* CsH2PO3Te in Cm: GGA-PBEsol volume of the unit cell (Z = 2) 302.6 Å³
* rhombohedral Ag3BiSe3 in R3c: r2SCAN meta-GGA unit cell volume (hexagonal axes) 1052 Å³, number of formula units Z 6, volume per atom 25.04 Å³
* orthorhombic HfTi3O8 in Cmmm: PET-OMat-S (machine-learned potential) unit cell volume 268.5 Å³, number of formula units Z 2, volume per atom 11.19 Å³
* hexagonal ScAuIn in P-62m: r2SCAN meta-GGA volume of the conventional unit cell 183.7 Å³, number of atoms in the cell 9
* tetragonal RbAuSe2 in P4/mbm: GGA-PBEsol volume of the unit cell (8 atoms) 232.1 Å³
* hexagonal Mo2GaC in P-6m2: GGA-PBEsol unit cell volume 51.21 Å³, number of atoms in the cell 4
* monoclinic Hg2TlAlCl4 in Cm: r2SCAN meta-GGA unit-cell volume (Z = 2) 520.0 Å³, volume per atom 32.50 Å³
* WV2S4Se2 in P-6m2: r2SCAN+D3(BJ) volume of the unit cell 170.9 Å³, number of atoms in the cell 9